Computed values

## MoBO3 [R-3c]
DFT-r2SCAN results
net magnetization: 0.00 μ_B/atom

## PdNiCa2N [P4/mmm]
DFT-r2SCAN results
ΔH_f: -0.68 eV/atom

## cubic ScSe(100) on top of cubic ZnGa2O4(100)
r²SCAN+rVV10 with HSE06 band edges results
remark: this method failed a lab check: a barrier's change between two metals on one substrate
n-type SBH: 0.0405 eV
p-type SBH: 4.38 eV

## C3H4CuN3S [P21/c]
r²SCAN+rVV10 results
elastic modulus c44: 15.6 GPa
elastic modulus c55: 21.9 GPa
elastic modulus c66: 14.5 GPa
elastic modulus c15: -16.3 GPa
elastic modulus c25: 1.7 GPa
elastic modulus c35: -15.4 GPa

## Ca3(PO4)2 [R-3m], Ca vacancy, site 6c at 0 0 0.2
r²SCAN with HSE06 band edges results
remark: further charges may be stable
charge-state transition level (−/2−) referenced to the VBM: 1.65 eV
charge-state transition level (−/2−) under the CBM: 5.83 eV

## Sc4BSe3 [Cmmm]
DFT-r2SCAN results
ε_2^inter(0.5 eV): 5.3
ε_2^inter(0.75 eV): 2.2
ε_2^inter(1 eV): 5.9
ε_2^inter(1.25 eV): 10
ε_2^inter(1.5 eV): 13
ε_2^inter(2 eV): 8.4

## NiV2Si2 [Immm], in the Nb2NiSi2 lattice
SevenNet-0 (machine-learned potential) results
remark: without LO-TO splitting
highest phonon wavenumber at q = 0 (without LO–TO splitting): 424 1/cm

## HfTiO4 [P-1], Nb on Ti's site
DFT-HSE06 results
remark: further charges may be stable
charge-state transition level (+/0) referenced to the VBM: 3.89 eV
charge-state transition level (+/0) under the CBM: 1.07 eV

## KPaPuS4 [Imma]
r²SCAN+rVV10 results
potassium electric field gradient (V_zz): 0.085 ×10²¹ V/m²
EFG asymmetry parameter η at the K site: 0.24
magnitude of the K quadrupole coupling constant: 0.123 MHz
maximum potassium nuclear quadrupole resonance (NQR) frequency: 0.062 MHz

## SrAlSi [P63/mmc]
DFT-r2SCAN results
N(E_F): 0.40 per eV per atom

## CuRh2Hf3 [P4/mmm]
DFT-r2SCAN results
ω_p: 4.66 eV
r.m.s. Fermi speed: 4.52 ×10⁵ m/s
electrical resistivity times electron MFP: 11.1 ×10⁻¹⁶ Ω m²
lowest plasma frequency ω_p: 2.34 eV
largest principal value of ω_p: 5.46 eV
resistivity–mean free path product along the best axis: 8.11 ×10⁻¹⁶ Ω m²

## Ga4PdY [Cmcm]
DFT-r2SCAN results
width of the energy range where the principal components of Re ε differ in sign: 0.00 eV
average interband ε₂ between 800 and 2500 nm: 47

## monoclinic indium monoselenide [C2/m], for T = 600 K
r²SCAN+rVV10 results
frequency below which phonons contribute 50% of κ_L: 37 1/cm
frequency below which phonons contribute 90% of κ_L: 85 1/cm

## MnRuP [P-62m]
DFT-r2SCAN results
manganese electric field gradient (V_zz): -2.56 ×10²¹ V/m²
EFG asymmetry parameter η at the Mn site: 0.63
magnitude of the Mn quadrupole coupling constant: 20.4 MHz
maximum manganese nuclear quadrupole resonance (NQR) frequency: 5.74 MHz
ruthenium electric field gradient (V_zz): 1.22 ×10²¹ V/m²
EFG asymmetry parameter η at the Ru site: 0.80

## barium gallate (BaGa2O4) [P63]
DFT-HSE06 results
computed minimum direct band gap: 4.84 eV
computed band gap with SOC: 4.83 eV

## PdLi2NaF8 [P2/m]
DFT-r2SCAN results
effective hole mass along a direction 2° from the a axis: 3.7 m₀
hole effective mass at 2 degrees from the direction perpendicular to the ab plane: 4.7 m₀

## Pt7Sc3Si4 [C2/m]
DFT-r2SCAN results
product of resistivity and electron mean free path along the least favourable axis: 35.5 ×10⁻¹⁶ Ω m²

## Al4RhW3 [Cmmm]
PET-OMat-S (machine-learned potential) results
cell volume per atom: 15.1 Å3/atom

## Sn2CdPbSe4 [I4/mmm]
SevenNet-0 (machine-learned potential) results
minimum optical phonon frequency ω_min at the Γ point (imaginary modes negative): -56.93 1/cm

## InCu2Bi [Pmmn]
DFT-PBEsol results
remark: without LO-TO splitting
highest phonon wavenumber at q = 0 (without LO–TO splitting): 218 1/cm

## K2Na2PoS [P4/nmm]
DFT-PBEsol results
VRH shear modulus G: 9.54 GPa
Young's modulus (Voigt–Reuss–Hill average): 24.61 GPa
single-crystal elastic constant C11: 35.01 GPa
single-crystal elastic constant C12: 5.46 GPa
single-crystal elastic constant C13: 15.69 GPa

## Gd3AlCrS7 [P1]
DFT-r2SCAN results
mean Bader charge on gadolinium atoms: 1.96 e
mean Bader charge on aluminum atoms: 2.36 e
mean Bader charge on chromium atoms: 1.19 e
mean Bader charge on sulfur atoms: -1.34 e

## C8H8BrNO2 [P21]
r²SCAN+rVV10 results
elastic modulus c46: -0.8 GPa

## CdAuY [P4/mmm]
LAK results
remark: doubtful: it includes the strain energy of another functional's geometry
ΔH_f: -0.51 eV/atom